DFT results

According to DFT-r2SCAN, AcRh2Si in Cmcm has a ΔE_hull of 0.0 meV per atom, a cohesive energy Ec of 5.77 eV per atom, a total DOS at the Fermi energy of 0.43 per eV per atom, a bare Sommerfeld coefficient of 4.08 mJ/(mol K²), a calculated density of 9.67 g/cm^3 and a formation enthalpy with spin-orbit coupling of -1.011 eV per atom.
According to r²SCAN+rVV10, Y5Sb3S in P63/mcm has a ΔE_hull of 0.0 meV per atom, a cohesive energy Ec of 5.18 eV per atom, a total DOS at the Fermi energy of 0.56 per eV per atom, a bare Sommerfeld coefficient of 11.79 mJ/(mol K²), a calculated density of 6.18 g/cm^3 and a formation enthalpy with spin-orbit coupling of -1.490 eV per atom.
According to DFT-r2SCAN, Sc8AsSe4S3 in R-3m has a ΔE_hull of 36 meV per atom, a cohesive energy Ec of 5.30 eV per atom, a total DOS at the Fermi energy of 0.50 per eV per atom, a bare Sommerfeld coefficient of 19.0 mJ/(mol K²) and a calculated density of 4.53 g/cm^3.
At the PET-OMAD-S (machine-learned potential) level, In2AsSb in P-4m2 shows a wavenumber of the lowest-lying optical phonon at the Brillouin zone centre (negative if imaginary) of 43.49 cm^-1, an orientation-averaged linear thermal expansion coefficient αL(300 K) of 3.578 ppm/°C, an average Grüneisen parameter at 300 K of 0.383, a constant-pressure heat capacity (Cp) at 300 K of 96.20 J/(mol K) and an entropy (298.15 K) of 168.48 J/(mol K).
At the DFT-r2SCAN level, SrAgScSe2S in Cmcm shows a S_vib(50 K) of 33.0 J/(mol K), a S_vib(100 K) of 91.2 J/(mol K), a S_vib(200 K) of 176.4 J/(mol K), a S_vib(298 K) of 232.2 J/(mol K), a S_vib(600 K) of 334.2 J/(mol K) and a S_vib(1000 K) of 409.8 J/(mol K).
According to r²SCAN+U, NiFe2(PO4)2 in P21/c has a constant-volume heat capacity (Cv, 50 K) of 26 J/(mol K), a constant-volume heat capacity (Cv, 100 K) of 87 J/(mol K), a constant-volume heat capacity (Cv, 200 K) of 172 J/(mol K), a constant-volume heat capacity (Cv, 298 K) of 220 J/(mol K), a constant-volume heat capacity (Cv, 600 K) of 285 J/(mol K) and a constant-volume heat capacity (Cv, 1000 K) of 308 J/(mol K).
According to r²SCAN+rVV10, YSc2Te4 in C2/m has a ΔE_hull of 27 meV per atom, a cohesive energy Ec of 4.76 eV per atom, a total DOS at the Fermi energy of 0.51 per eV per atom, a bare Sommerfeld coefficient of 8.40 mJ/(mol K²), a calculated density of 5.38 g/cm^3 and a formation enthalpy with spin-orbit coupling of -1.496 eV per atom.
According to DFT-r2SCAN, Ni2In-type FeNiGe has a ΔE_hull of 52 meV per atom, a cohesive energy Ec of 4.53 eV per atom, a total DOS at the Fermi energy of 0.47 per eV per atom, a bare Sommerfeld coefficient of 3.30 mJ/(mol K²) and a calculated density of 8.54 g/cm^3.
According to DFT-r2SCAN, Cr5SnSe8 in Cm has a S_vib(50 K) of 63 J/(mol K), a S_vib(100 K) of 178 J/(mol K), a S_vib(200 K) of 367 J/(mol K), a S_vib(298 K) of 494 J/(mol K), a S_vib(600 K) of 731 J/(mol K) and a S_vib(1000 K) of 909 J/(mol K).
At the r²SCAN+rVV10 level, Sr2SbH in P4/nmm shows a constant-volume heat capacity (Cv, 50 K) of 38.8 J/(mol K), a constant-volume heat capacity (Cv, 100 K) of 62.0 J/(mol K), a constant-volume heat capacity (Cv, 200 K) of 73.6 J/(mol K), a constant-volume heat capacity (Cv, 298 K) of 80.4 J/(mol K), a constant-volume heat capacity (Cv, 600 K) of 92.4 J/(mol K) and a constant-volume heat capacity (Cv, 1000 K) of 96.8 J/(mol K).
According to DFT-r2SCAN, Sr5AuZn4 in P4/mmm has a ΔE_hull of 51 meV per atom, a cohesive energy Ec of 2.11 eV per atom, a total DOS at the Fermi energy of 0.68 per eV per atom, a bare Sommerfeld coefficient of 16.0 mJ/(mol K²), a calculated density of 5.15 g/cm^3 and a formation enthalpy with spin-orbit coupling of -0.279 eV per atom.
At the PBEsol+DMFT level, a Co2NiAg(100) slab in I4/mmm (3.6 Å thick film) shows a Sommerfeld constant of 223.60 mJ/(mol K²).
According to DFT-r2SCAN, Ca2Pd4Ge3Si in P-4m2 has a ΔE_hull of 46 meV per atom, a cohesive energy Ec of 4.39 eV per atom, a total DOS at the Fermi energy of 0.44 per eV per atom, a bare Sommerfeld coefficient of 10.3 mJ/(mol K²) and a calculated density of 6.78 g/cm^3.
At the PBEsol+DMFT level, Zr2TiAu in P4/mmm shows a Sommerfeld constant of 9.812 mJ/(mol K²).
At the r²SCAN+U level, La2Fe2O7 in Fd-3m shows a ΔE_hull of 135 meV per atom, a total DOS at the Fermi energy of 0.18 per eV per atom, a bare Sommerfeld coefficient of 4.6 mJ/(mol K²) and a calculated density of 5.94 g/cm^3.
At the DFT-r2SCAN level, Sr2Ni2In in Cmmm shows a ΔE_hull of 122 meV per atom, a cohesive energy Ec of 3.19 eV per atom, a total DOS at the Fermi energy of 0.59 per eV per atom, a bare Sommerfeld coefficient of 7.00 mJ/(mol K²) and a calculated density of 5.55 g/cm^3.
At the PBEsol+DMFT level, Ti5AlC2 in P-6m2 (at the lattice parameters of Zr5AlC2) shows a Sommerfeld constant of 14.536 mJ/(mol K²).
At the DFT-PBEsol level, ZrPtSi in Pnma shows a wavenumber of the lowest-lying optical phonon at the Brillouin zone centre (negative if imaginary) of 80.65 cm^-1, an orientation-averaged linear thermal expansion coefficient αL(300 K) of 7.507 ppm/°C, an average Grüneisen parameter at 300 K of 1.938, a constant-pressure heat capacity (Cp) at 300 K of 68.40 J/(mol K) and an entropy (298.15 K) of 86.79 J/(mol K).
At the DFT-r2SCAN level, Y6SnP2S3 in C2/m shows a ΔE_hull of 51 meV per atom, a cohesive energy Ec of 5.54 eV per atom, a total DOS at the Fermi energy of 0.29 per eV per atom, a bare Sommerfeld coefficient of 8.4 mJ/(mol K²), a calculated density of 4.81 g/cm^3 and a formation enthalpy with spin-orbit coupling of -1.908 eV per atom.
At the DFT-r2SCAN level, TiPd4Zn2In in P4/mmm shows a ΔE_hull of 48 meV per atom, a cohesive energy Ec of 3.86 eV per atom, a total DOS at the Fermi energy of 0.51 per eV per atom, a bare Sommerfeld coefficient of 9.52 mJ/(mol K²) and a calculated density of 9.80 g/cm^3.
At the DFT-r2SCAN level, Ti2NiN in Cmcm shows a ΔE_hull of 81 meV per atom, a cohesive energy Ec of 5.85 eV per atom, a total DOS at the Fermi energy of 0.81 per eV per atom, a bare Sommerfeld coefficient of 7.64 mJ/(mol K²) and a calculated density of 6.04 g/cm^3.
At the r²SCAN+rVV10 level, Ba3Sn2Sb4 in C2/m shows a ΔE_hull of 41 meV per atom, a cohesive energy Ec of 3.58 eV per atom, a total DOS at the Fermi energy of 0.21 per eV per atom, a bare Sommerfeld coefficient of 4.50 mJ/(mol K²), a calculated density of 5.72 g/cm^3 and a formation enthalpy with spin-orbit coupling of -0.828 eV per atom.
According to DFT-r2SCAN, NaBa4Sb3O12 in Im-3m has a S_vib(50 K) of 38 J/(mol K), a S_vib(100 K) of 140 J/(mol K), a S_vib(200 K) of 334 J/(mol K), a S_vib(298 K) of 484 J/(mol K), a S_vib(600 K) of 794 J/(mol K) and a S_vib(1000 K) of 1040 J/(mol K).
At the DFT-r2SCAN level, Pd3Bi:Au,In (2 Au_Pd per 24 Pd sites, 2 In_Bi per 8 Bi sites) shows a relative formation volume of -13.90 %, a heat of formation of -0.2982 eV/atom and an E(compound) − E(competing phases) of 0.0090 eV/atom.